Within r²SCAN+U, Ba3 Fe3 O14 Si2 Ta1 (P321) (600 K) is found to have a median free path (heat carriers) of 11 nm, a median speed (heat carriers) of 2.4 km/s and a median lifetime (heat carriers) of 3.5 ps.

LaAgCdAs2 (P3m1) was studied in r²SCAN shifted to the HSE06 gap, where its calculated onset above band gap equals 0.12 eV, its onset of direct absorption at 10 per μm equals 1.73 eV, its direct absorption at 589 nm equals 40 per μm and its efficiency of an ideal solar cell 0.5 μm thick by direct absorption equals 28.5 %.

Ge1 Sb2 Se4 (R3m) was studied in HSE06 + SOC, where its undoped Seebeck coefficient (a, 300 K) equals 22 μV/K, its undoped Seebeck coefficient (a, 600 K) equals 15 μV/K, its undoped Seebeck coefficient (a, 900 K) equals -12 μV/K, its undoped Seebeck coefficient (c, 300 K) equals 73 μV/K, its undoped Seebeck coefficient (c, 600 K) equals 124 μV/K and its undoped Seebeck coefficient (c, 900 K) equals 71 μV/K.

Within r²SCAN+D4, Gd1 In3 (Pm-3m) is found to have a formation energy of -0.5 eV/atom.